Simulation summary

| crystal | method | remark | electron barrier [eV] | hole barrier [eV] |
|---|---|---|---|---|
| junction of (010)-oriented C49-TiSi2 with Si(001) | HSE06 | an idealized interface; the same calculation in r2SCAN failed its lab check | 0.53 | 0.62 |